{"formula": "Cs2O5V2", "sg": "C2/m", "xc": "r2SCAN+U", "electron effective mass for density of states calculations [m_e]": 9.5, "CB effective density of states at 300 K [per cm³]": 7.3e+20, "splitting between the lowest CB and the next like-spin CB [eV]": 0.01, "effective hole mass [m_e]": 8.6, "density-of-states mass md* for holes [m_e]": 8.1, "effective density of states for holes at T = 300 K [per cm³]": 5.8e+20}
{"formula": "BiRh2Te2", "sg": "P6_3/mmc", "xc": "r2SCAN+rVV10", "optical reflectivity R at 450 nm [%]": 50, "optical reflectivity R at 550 nm [%]": 59, "optical reflectivity R at 633 nm [%]": 58, "optical reflectivity R at 650 nm [%]": 59}